Computed values

KCdZn₂(BO₃)₂F(0001) slab (space group P3̄1c), outermost layer half a layer of KF, subsurface Zn
functional: DFT-r2SCAN
γ_surf: 0.46 J/m2

zinc azide (Zn(N₃)₂) (space group P2₁/c), (011) slab, outermost layer N (out of 3 N), subsurface N, N, 2 N (out of 3 N) and N
functional: r2SCAN+rVV10
γ_surf: 0.23 J/m2

Mn₆RhPt(112) slab (space group P4/mmm)
functional: DFT-r2SCAN
γ_surf: 1.67 J/m2

La7HoAg8O16 (space group P-1), (-211) surface
functional: DFT-r2SCAN
γ_surf: 0.58 J/m2

YAg₈(110) slab (space group I4/mmm), film thickness 12.4 Å
functional: PET-MAD-S 1.6 (machine-learned potential)
γ_surf: 0.96 J/m2

BaTiO3 (space group P21/m), (001) surface, 6.3 Å film
functional: DFT-PBEsol
γ_surf: 0.38 J/m2

Au₈Sn₃(0001) slab (space group R3̄c)
functional: DFT-r2SCAN
remark: perhaps lowered by a distortion
γ_surf: 0.38 J/m2

YbAg₂(001) slab (space group I4/mmm), outermost layer Ag, subsurface Yb
functional: DFT-r2SCAN
γ_surf: 1.05 J/m2

Sr₃Pt₄Al₄(100) slab (space group I4̄3m), outermost layer 2 Pt, subsurface 2 Al
functional: DFT-r2SCAN
γ_surf: 1.18 J/m2

Cs₂Sn₂Se₃(110) slab (space group P2₁3)
functional: r2SCAN+rVV10
γ_surf: 0.22 J/m2

pyrite-type platinum dioxide(001) slab, film thickness 4.9 Å
functional: DFT-r2SCAN
γ_surf: 1.53 J/m2

Al11Se16 (space group P-4m2), (001) surface
functional: DFT-r2SCAN
γ_surf: 0.27 J/m2

RhPdB (space group Fdd2), (010) surface
functional: DFT-r2SCAN
γ_surf: 1.87 J/m2

Be₂(BO₃)F(101̄4) slab (space group R3̄c)
functional: DFT-r2SCAN
γ_surf: 0.79 J/m2

LaGaTcO₅(100) slab (space group Pbam)
functional: DFT-r2SCAN
γ_surf: 1.25 J/m2

LiPdCu(101̄0) slab (space group P3m1)
functional: DFT-r2SCAN
γ_surf: 1.23 J/m2

Ca3Pt2In3 (space group P-62m), (10-10) surface, 19.1 Å film
functional: DFT-PBEsol
γ_surf: 0.98 J/m2

Pb₄CdTe₅(100) slab (space group C2/m), film thickness 7.7 Å
functional: r2SCAN+SOC
remark: doubtful: it includes the strain energy of another functional's geometry
γ_surf: 0.34 J/m2

Sm3Ga2Sn3 (space group Cmcm), (130) surface
functional: DFT-r2SCAN
γ_surf: 0.94 J/m2

Ni₂O(PO₄) (space group I4₁/amd), (001) slab, outermost layer half a layer of Ni, subsurface 2 O
functional: DFT-r2SCAN
γ_surf: 1.03 J/m2

MgMnTa4O12 (space group Cmmm), (100) surface
functional: DFT-r2SCAN
γ_surf: 1.02 J/m2

magnesium acetylide (MgC₂) (space group P4₂/mnm), (110) slab, film thickness 13.9 Å
functional: DFT (LDA)
remark: doubtful: it includes the strain energy of another functional's geometry
γ_surf: 0.93 J/m2

ZrIn26 (space group I4/mmm), (301) surface
functional: DFT-PBEsol
γ_surf: 0.51 J/m2

Ti₂NbSi(120) slab (space group P4₂/n)
functional: DFT-PBEsol
γ_surf: 2.38 J/m2